DFT results

## Hf2Pt3Mn3 (Pmmm)
MACE-MPA-0 (machine-learned potential) results
unit cell volume: 124.8 Å³
number of formula units Z: 1

## strontium fluorosilicate (Fm-3m)
optB88-vdW results
unit cell volume: 563.9 Å³
number of formula units Z: 4
volume per atom: 17.62 Å³

## La5PdAg2 (Pbam)
r²SCAN results
unit cell volume (Z = 2): 476.2 Å³

## Mg4RhPd (P4/mmm)
r²SCAN results
unit cell volume (6 atoms): 104.1 Å³

## hafnium titanate (P4/nbm)
GGA-PBE results
unit cell volume: 126.9 Å³
number of atoms in the cell: 12
volume per atom: 10.57 Å³

## La2RhZn (P2_1/m)
r²SCAN results
unit cell volume (Z = 2): 206.9 Å³
volume per atom: 25.86 Å³

## K6Na2MnW6O24·12H2O (R-3m)
r2SCAN+U results
unit cell volume (hexagonal axes): 2691 Å³
number of atoms in the cell: 225

## RbAgTe (P4/nmm)
PET-OMAD-S (machine-learned potential) results
unit cell volume (Z = 2): 188.8 Å³